DFT results

With r2SCAN, we obtain for AgRh₂Mg₃ in P4/mmm a unit cell volume of 94.26 Å³ and a number of formula units Z of 1.